{"formula": "Ni2IrPt", "sg": "P4/mmm", "xc": "r2SCAN", "unscreened free-electron (Drude) plasma energy [eV]": 4.27, "smallest eigenvalue of the unscreened plasma frequency tensor [eV]": 2.73, "lowest plasmon energy [eV]": 23.13, "quasi-static Q_LSPR (−ε_1/ε_2) at 633 nm": 0.83, "solar absorptance α_s (opaque) [%]": 23, "T_lum (film thickness 10 nm) [%]": 14}
{"formula": "LiTb5Sn3", "sg": "P63/mcm", "xc": "r2SCAN", "unscreened free-electron (Drude) plasma energy [eV]": 2.57, "smallest eigenvalue of the unscreened plasma frequency tensor [eV]": 1.75, "lowest plasmon energy [eV]": 13.75, "solar absorptance α_s (opaque) [%]": 52, "T_lum (film thickness 10 nm) [%]": 30, "hyperbolic window width [eV]": 0.00}
{"formula": "Tb2Ni2In", "sg": "P4/mbm, #127", "xc": "r2SCAN", "unscreened free-electron (Drude) plasma energy [eV]": 3.88, "smallest eigenvalue of the unscreened plasma frequency tensor [eV]": 3.56, "lowest plasmon energy [eV]": 13.55, "quasi-static Q_LSPR (−ε_1/ε_2) at 633 nm": 0.23, "solar absorptance α_s (opaque) [%]": 38, "T_lum (film thickness 10 nm) [%]": 25}
{"formula": "Li4Si2H", "sg": "Cmmm, #65", "xc": "r2SCAN", "unscreened free-electron (Drude) plasma energy [eV]": 3.79, "smallest eigenvalue of the unscreened plasma frequency tensor [eV]": 1.91, "lowest plasmon energy [eV]": 1.70, "interband absorption onset energy [eV]": 0.64, "optical transparency window width ΔE above the plasmon [eV]": 0.00, "solar absorptance α_s (opaque) [%]": 60}
{"formula": "La2IrAg", "sg": "P21/m", "xc": "r2SCAN", "unscreened free-electron (Drude) plasma energy [eV]": 3.50, "smallest eigenvalue of the unscreened plasma frequency tensor [eV]": 3.06, "lowest plasmon energy [eV]": 11.45, "solar absorptance α_s (opaque) [%]": 44, "T_lum (film thickness 10 nm) [%]": 26, "hyperbolic window width [eV]": 0.00}
{"formula": "PdPtCuSb", "sg": "F-43m", "xc": "r2SCAN", "unscreened free-electron (Drude) plasma energy [eV]": 6.35, "lowest plasmon energy [eV]": 12.41, "solar absorptance α_s (opaque) [%]": 36, "T_lum (film thickness 10 nm) [%]": 29, "average interband dielectric loss factor ε″ over the 800–2500 nm band": 31}
{"formula": "Y5Se7", "sg": "C2/m", "xc": "r²SCAN+rVV10", "unscreened free-electron (Drude) plasma energy [eV]": 2.04, "smallest eigenvalue of the unscreened plasma frequency tensor [eV]": 0.93, "lowest plasmon energy [eV]": 1.08, "optical transparency window width ΔE above the plasmon [eV]": 0.11, "solar absorptance α_s (opaque) [%]": 76, "T_lum (film thickness 10 nm) [%]": 85}
{"formula": "Ti5Fe4Ir", "sg": "P4/mmm", "xc": "r2SCAN", "unscreened free-electron (Drude) plasma energy [eV]": 4.25, "smallest eigenvalue of the unscreened plasma frequency tensor [eV]": 3.97, "lowest plasmon energy [eV]": 14.90, "solar absorptance α_s (opaque) [%]": 44, "T_lum (film thickness 10 nm) [%]": 23, "hyperbolic window width [eV]": 0.00}